DFT results

CaMg6In2 in P4/mmm by r2SCAN meta-GGA => energy above hull (E_hull) 37 meV atom⁻¹, atomization energy per atom 2.07 eV/atom, density of states at the Fermi energy 0.43 per eV per atom, band-structure Sommerfeld coefficient γ_band 9.09 mJ/(mol K²), density 3.08 g/cm^3
Mg5Pd4Pt in P4/mmm by r2SCAN meta-GGA => energy above hull (E_hull) 8 meV atom⁻¹, atomization energy per atom 3.82 eV/atom, density of states at the Fermi energy 0.32 per eV per atom, band-structure Sommerfeld coefficient γ_band 7.6 mJ/(mol K²), density 7.88 g/cm^3, formation energy with SOC -0.742 eV/atom
MgSc2SiC in P4/mmm, no. 123 by r2SCAN meta-GGA => energy above hull (E_hull) 23 meV atom⁻¹, atomization energy per atom 4.98 eV/atom, density of states at the Fermi energy 0.09 per eV per atom, band-structure Sommerfeld coefficient γ_band 1.05 mJ/(mol K²), density 3.05 g/cm^3
RuTiCa2O6 in P21/c, no. 14 by r2SCAN meta-GGA => energy above hull (E_hull) 5 meV atom⁻¹, atomization energy per atom 5.98 eV/atom, density of states at the Fermi energy 0.26 per eV per atom, band-structure Sommerfeld coefficient γ_band 6.1 mJ/(mol K²), density 4.80 g/cm^3